Calculated properties

Pd2Al in Cmmm was studied in r2SCAN, where its total spin moment equals 0.00 μB/formula unit.
CeB6 in Pm-3m was studied in PBEsol (remark: other calculations of this phase find no net moment), where its magnetic moment per formula unit equals 0.58 μB.
Within r2SCAN, Hf2TiPt3Zn3 in Pnma is found to have a magnetic moment per formula unit of 0.00 μB.
Within r2SCAN, lead pyrotantalate in Ima2 is found to have a total moment μ_tot of 0.00 μB per formula unit.